In₅Ga₃As₈ (space group C2/m, No. 12)
functional: DFT-PBEsol
cell volume V: 674.3 Å³
number of formula units Z: 2
volume per atom: 21.07 Å³

Rb3LaTe2O9 (space group P63/mmc)
functional: DFT-r2SCAN
cell volume V (Z = 2): 496.5 Å³

PdPt2Ni (space group Pmmm)
functional: PET-OMat-S (machine-learned potential)
cell volume V (4 atoms): 57.66 Å³

MgRuIrGe (space group F4̄3m, No. 216)
functional: DFT-HSE06
cell volume V (16 atoms): 219.8 Å³

PbHgSeTe (space group P3m1, No. 156)
functional: PET-OMat-S (machine-learned potential)
cell volume V: 153.3 Å³
number of formula units Z: 1

thallium antimony disulfide (space group P1̄, No. 2)
functional: DFT-r2SCAN
cell volume V: 235.4 Å³
number of atoms in the cell: 8

Ba₂MgMoN₄ (space group P3₁21, No. 152)
functional: DFT-r2SCAN
cell volume V: 441.4 Å³
number of formula units Z: 3
volume per atom: 18.39 Å³

Li₄AgCrCl₈ (space group Cmmm, No. 65)
functional: r2SCAN+U
cell volume V (28 atoms): 554.1 Å³

MoNbN₂ (space group P4/mmm, No. 123)
functional: DFT-PBEsol
cell volume V: 40.77 Å³
number of formula units Z: 1

K₄CdBi₂ (space group R3̄m, No. 166)
functional: DFT-PBEsol
cell volume V (hexagonal axes): 960.9 Å³
number of atoms in the cell: 21

RhPt₂Al₄ (space group C2/m, No. 12)
functional: HSEsol
cell volume V (Z = 2): 206.6 Å³

Pt₂GeSb (space group Pmmn, No. 59)
functional: DFT-r2SCAN
cell volume V: 152.2 Å³
number of formula units Z: 2
volume per atom: 19.02 Å³